Calculated properties

| compound | symmetry | case | theory | remark | result |
|---|---|---|---|---|---|
| Hf6IrGa2 | P-62m | - | DFT (r2SCAN) | - | unscreened Drude plasma frequency ħω_p 3.82 eV; lowest principal unscreened plasma frequency 2.36 eV; position of the lowest plasmon resonance 16.38 eV; solar-weighted absorptance of an optically thick sample 45 %; luminous transmittance T_lum for a 10 nm thin film 26 %; energy width ΔE of the hyperbolic window 0.00 eV |
| ZrCu2Te3 | C2/m, No. 12 | - | DFT (PBEsol) | - | theoretical density 6.92 g/cm^3; energy relative to the most stable decomposition products -13 meV atom⁻¹; Fermi-level density of states 0.07 per eV per atom |
| Ca9Ge3O2 | P-3m1, No. 164 | - | DFT (r2SCAN) | - | theoretical density 3.15 g/cm^3; energy relative to the most stable decomposition products 59 meV atom⁻¹; cohesive energy E_c 3.92 eV per atom |
| ordered CuInSe0.5S1.5 | C2, No. 5 | zinc interstitial defect (Zn_i) | a hydrogen-like model (on r2SCAN's band mass) | a hydrogen-like estimate | depth ΔE of the deepest defect level from the closer of E_c and E_v 0.04 eV |